First-principles data

| formula | space group | system | functional | result |
|---|---|---|---|---|
| Ti5VC6 | C2/m | - | PBEsol+DMFT at 600 K with a fixed double counting, paramagnetic | gap in the paramagnetic DMFT spectral function 0.0 eV; DMFT mass enhancement 1.10; Sommerfeld coefficient γ per formula unit from DMFT 7.9 mJ/(mol K²); DMFT instantaneous local magnetic moment 1.704 μ_B; DMFT persistent local moment 0.09 μ_B |
| Co2Ti3N3 | I4/mmm | double counting: fixed, bands: r2scan, kelvin: 600 | r2SCAN+DMFT at 600 K with a fixed double counting, paramagnetic | gap in the paramagnetic DMFT spectral function 0.0 eV; maximum single-axis long-lived local moment of the paramagnetic phase from DMFT 1.05 μ_B; largest DMFT instantaneous local moment m_inst along the spin quantisation axis 1.65 μ_B |
| GdCoGa2 | Cmcm | double counting: fixed, bands: pbesol, kelvin: 600 | PBEsol+DMFT at 600 K with a fixed double counting, paramagnetic | gap in the paramagnetic DMFT spectral function 0.0 eV; DMFT mass enhancement 1.19; Sommerfeld coefficient γ per formula unit from DMFT 10.1 mJ/(mol K²); maximum single-axis long-lived local moment of the paramagnetic phase from DMFT 0.18 μ_B; largest DMFT instantaneous local moment m_inst along the spin quantisation axis 1.41 μ_B |
| Co8AlSi4 | R-3m | double counting: fixed, bands: pbesol, kelvin: 600 | PBEsol+DMFT at 600 K with a fixed double counting, paramagnetic | gap in the paramagnetic DMFT spectral function 0.0 eV; DMFT mass enhancement 2.22; Sommerfeld coefficient γ per formula unit from DMFT 128.1 mJ/(mol K²); maximum single-axis long-lived local moment of the paramagnetic phase from DMFT 1.00 μ_B; largest DMFT instantaneous local moment m_inst along the spin quantisation axis 1.62 μ_B |
| La3Fe4Sn13 | Pm-3n | double counting: fixed, bands: pbesol, kelvin: 600 | PBEsol+DMFT at 600 K with a fixed double counting, paramagnetic | gap in the paramagnetic DMFT spectral function 0.0 eV; DMFT mass enhancement 1.62; Sommerfeld coefficient γ per formula unit from DMFT 53.6 mJ/(mol K²); maximum single-axis long-lived local moment of the paramagnetic phase from DMFT 0.87 μ_B; largest DMFT instantaneous local moment m_inst along the spin quantisation axis 1.92 μ_B |
| CoPd2Te2 | Ibam | double counting: fixed, bands: pbesol, kelvin: 600 | PBEsol+DMFT at 600 K with a fixed double counting, paramagnetic | gap in the paramagnetic DMFT spectral function 0.0 eV; DMFT mass enhancement 1.20; Sommerfeld coefficient γ per formula unit from DMFT 5.7 mJ/(mol K²); maximum single-axis long-lived local moment of the paramagnetic phase from DMFT 0.20 μ_B; largest DMFT instantaneous local moment m_inst along the spin quantisation axis 1.41 μ_B |
| Y3Co13Al2 | Cmmm | double counting: fixed, bands: r2scan, kelvin: 600 | r2SCAN+DMFT at 600 K with a fixed double counting, paramagnetic | gap in the paramagnetic DMFT spectral function 0.0 eV; maximum single-axis long-lived local moment of the paramagnetic phase from DMFT 0.69 μ_B; largest DMFT instantaneous local moment m_inst along the spin quantisation axis 1.52 μ_B |
| FeIr3 | I4/mmm | double counting: fixed, kelvin: 600 | r2SCAN+DMFT at 600 K with a fixed double counting, paramagnetic | gap in the paramagnetic DMFT spectral function 0.0 eV; largest DMFT instantaneous local moment m_inst along the spin quantisation axis 2.09 μ_B |
| MgZrFe4 | F-43m | double counting: fixed, bands: r2scan, kelvin: 600 | r2SCAN+DMFT at 600 K with a fixed double counting, paramagnetic | gap in the paramagnetic DMFT spectral function 0.0 eV; maximum single-axis long-lived local moment of the paramagnetic phase from DMFT 0.82 μ_B; largest DMFT instantaneous local moment m_inst along the spin quantisation axis 1.93 μ_B |
| Hf2Ti6MnB18 | R-3m | double counting: fixed, bands: r2scan, kelvin: 600 | r2SCAN+DMFT at 600 K with a fixed double counting, paramagnetic | gap in the paramagnetic DMFT spectral function 0.0 eV; DMFT persistent local moment 1.94 μ_B; DMFT instantaneous local magnetic moment 2.66 μ_B |
| WFeB | Pnma | double counting: fixed, kelvin: 600 | r2SCAN+DMFT at 600 K with a fixed double counting, paramagnetic | gap in the paramagnetic DMFT spectral function 0.0 eV |
| Co2NbSn | I4/mmm | double counting: fixed, bands: pbesol, kelvin: 600 | PBEsol+DMFT at 600 K with a fixed double counting, paramagnetic | gap in the paramagnetic DMFT spectral function 0.0 eV; DMFT mass enhancement 1.80; Sommerfeld coefficient γ per formula unit from DMFT 26.9 mJ/(mol K²); maximum single-axis long-lived local moment of the paramagnetic phase from DMFT 0.50 μ_B; largest DMFT instantaneous local moment m_inst along the spin quantisation axis 1.70 μ_B |